First-principles data

formula & symmetry & theory & result \\
\hline
Ti2C & P-3m1 & r2SCAN & states at the Fermi level per eV per atom of its element (Ti 3d) 0.74; states at the Fermi level per eV per atom of its element (C 2p) 0.081 \\
InCu$_{2}$ & Fd$\bar{3}$m & r2SCAN & states at the Fermi level per eV per atom of its element (Cu 3d) 0.081; states at the Fermi level per eV per atom of its element (In 5s) 0.053; states at the Fermi level per eV per atom of its element (In 5p) 0.29 \\
Sn$_{2}$CuZr & P4/nmm & r2SCAN & states at the Fermi level per eV per atom of its element (Zr 4d) 1.07; states at the Fermi level per eV per atom of its element (Cu 3d) 0.12; states at the Fermi level per eV per atom of its element (Sn 5s) 0.033; states at the Fermi level per eV per atom of its element (Sn 5p) 0.27 \\
La$_{8}$As$_{4}$Se$_{3}$ & C2/m & r2SCAN+rVV10 & states at the Fermi level per eV per atom of its element (La 5d) 0.74; states at the Fermi level per eV per atom of its element (La 4f) 0.092; states at the Fermi level per eV per atom of its element (As 4s) 0.003; states at the Fermi level per eV per atom of its element (As 4p) 0.075; states at the Fermi level per eV per atom of its element (Se 4p) 0.054 \\
Zn$_{6}$Ir$_{3}$Mg$_{2}$ & C2/m & r2SCAN & states at the Fermi level per eV per atom of its element (Ir 5d) 0.61; states at the Fermi level per eV per atom of its element (Zn 3d) 0.011 \\
GaCo$_{4}$Fe$_{2}$Si & R$\bar{3}$m & r2SCAN & states at the Fermi level per eV per atom of its element (Fe 3d) 0.068; states at the Fermi level per eV per atom of its element (Co 3d) 0.13; states at the Fermi level per eV per atom of its element (Ga 4s) 0.031; states at the Fermi level per eV per atom of its element (Ga 4p) 0.17; states at the Fermi level per eV per atom of its element (Si 3p) 0.20 \\
TaZnBa$_{2}$O$_{6}$ & Fm$\bar{3}$m & r2SCAN & states at the Fermi level per eV per atom of its element (Ba 5d) 0.027; states at the Fermi level per eV per atom of its element (Zn 3d) 0.21; states at the Fermi level per eV per atom of its element (Ta 5d) 0.021; states at the Fermi level per eV per atom of its element (O 2p) 0.76 \\
Ba2Zn2Sn3 & Cmcm & r2SCAN & states at the Fermi level per eV per atom of its element (Ba 5d) 0.42; states at the Fermi level per eV per atom of its element (Zn 3d) 0.007; states at the Fermi level per eV per atom of its element (Sn 5s) 0.032; states at the Fermi level per eV per atom of its element (Sn 5p) 0.36 \\
Np$_{3}$PaK$_{4}$S$_{8}$ & R$\bar{3}$m & r2SCAN+rVV10 & states at the Fermi level per eV per atom of its element (Pa 6d) 0.41; states at the Fermi level per eV per atom of its element (Pa 5f) 1.71; states at the Fermi level per eV per atom of its element (Np 6d) 0.42; states at the Fermi level per eV per atom of its element (Np 5f) 0.14; states at the Fermi level per eV per atom of its element (S 3p) 0.036 \\
Zn$_{6}$Eu$_{11}$As$_{12}$ & C2/m & r2SCAN+rVV10 & states at the Fermi level per eV per atom of its element (Eu 5d) 0.096; states at the Fermi level per eV per atom of its element (Eu 4f) 0.37; states at the Fermi level per eV per atom of its element (Zn 3d) 0.002; states at the Fermi level per eV per atom of its element (As 4s) 0.006; states at the Fermi level per eV per atom of its element (As 4p) 0.064 \\
CuNiBa$_{2}$Sb$_{2}$ & P$\bar{6}$m2 & r2SCAN+rVV10 & states at the Fermi level per eV per atom of its element (Ba 5d) 0.21; states at the Fermi level per eV per atom of its element (Ni 3d) 1.43; states at the Fermi level per eV per atom of its element (Cu 3d) 0.098; states at the Fermi level per eV per atom of its element (Sb 5s) 0.010; states at the Fermi level per eV per atom of its element (Sb 5p) 0.44 \\
AlVIr$_{2}$ & P4/mmm & r2SCAN & states at the Fermi level per eV per atom of its element (Ir 5d) 0.26; states at the Fermi level per eV per atom of its element (V 3d) 0.78; states at the Fermi level per eV per atom of its element (Al 3p) 0.084 \\
Ga$_{5}$MnSc$_{6}$ & Immm & r2SCAN & states at the Fermi level per eV per atom of its element (Sc 3d) 0.81; states at the Fermi level per eV per atom of its element (Mn 3d) 1.33; states at the Fermi level per eV per atom of its element (Ga 4s) 0.025; states at the Fermi level per eV per atom of its element (Ga 4p) 0.24 \\
RhCo$_{2}$Se$_{6}$ & C2/m & r2SCAN & states at the Fermi level per eV per atom of its element (Co 3d) 0.32; states at the Fermi level per eV per atom of its element (Rh 4d) 0.34; states at the Fermi level per eV per atom of its element (Se 4p) 0.14 \\
SrAu4Ga8Si & P4mm & r2SCAN & states at the Fermi level per eV per atom of its element (Sr 4d) 0.36; states at the Fermi level per eV per atom of its element (Au 5d) 0.076; states at the Fermi level per eV per atom of its element (Ga 4s) 0.081; states at the Fermi level per eV per atom of its element (Ga 4p) 0.29; states at the Fermi level per eV per atom of its element (Si 3p) 0.36 \\
Hf$_{10}$Si$_{7}$ & P$\bar{3}$1m & r2SCAN & states at the Fermi level per eV per atom of its element (Hf 5d) 0.58; states at the Fermi level per eV per atom of its element (Si 3p) 0.090 \\